Computed values

We ran r2SCAN+rVV10 on Sc5SbTe5 (C2/m) and found that its interband ε2 (3 eV) is 9.9 and its interband ε2 (5 eV) is 7.2.
We ran r²SCAN on La₆IrGe₂ (No. 189) and found that its interband ε2 (3 eV) is 15 and its interband ε2 (5 eV) is 6.7.
We ran r²SCAN on TiNiPdZn (No. 119) and found that its interband ε2 (0.5 eV) is 58, its interband ε2 (0.75 eV) is 38, its interband ε2 (1 eV) is 30, its interband ε2 (1.25 eV) is 28, its interband ε2 (1.5 eV) is 29 and its interband ε2 (2 eV) is 25.
When ScCr6Si6 (P6/mmm) is calculated with r²SCAN, the interband ε2 (3 eV) is 12 and the interband ε2 (5 eV) is 13.
We ran r²SCAN on FeCoNi₂ (No. 139) and found that its interband ε2 (3 eV) is 19 and its interband ε2 (5 eV) is 4.8.
When BaRhZn₂Ga (No. 123) is calculated with r²SCAN, the interband ε2 (0.5 eV) is 4.6, the interband ε2 (0.75 eV) is 6.3, the interband ε2 (1 eV) is 8.4, the interband ε2 (1.25 eV) is 8.3, the interband ε2 (1.5 eV) is 6.6 and the interband ε2 (2 eV) is 13.
We ran r²SCAN on Ac2TlIn (Fm-3m) and found that its interband ε2 (0.5 eV) is 23, its interband ε2 (0.75 eV) is 37, its interband ε2 (1 eV) is 52, its interband ε2 (1.25 eV) is 44, its interband ε2 (1.5 eV) is 40 and its interband ε2 (2 eV) is 20.
When YNi₃Ga₂ (No. 191) is calculated with r²SCAN, the interband ε2 (3 eV) is 10 and the interband ε2 (5 eV) is 7.5.
We ran r²SCAN on Ca₃Mg₂Al (No. 65) and found that its interband ε2 (0.5 eV) is 102, its interband ε2 (0.75 eV) is 30, its interband ε2 (1 eV) is 12, its interband ε2 (1.25 eV) is 11, its interband ε2 (1.5 eV) is 13 and its interband ε2 (2 eV) is 12.
When WPt₆Au (No. 123) is calculated with r²SCAN, the interband ε2 (3 eV) is 18 and the interband ε2 (5 eV) is 6.8.
We ran r2SCAN+rVV10 on Ba₃PdAs₄ (No. 71) and found that its interband ε2 (3 eV) is 11 and its interband ε2 (5 eV) is 6.5.
When Y₂RhSn₂ (No. 12) is calculated with r²SCAN, the interband ε2 (0.5 eV) is 36, the interband ε2 (0.75 eV) is 30, the interband ε2 (1 eV) is 27, the interband ε2 (1.25 eV) is 21, the interband ε2 (1.5 eV) is 17 and the interband ε2 (2 eV) is 16.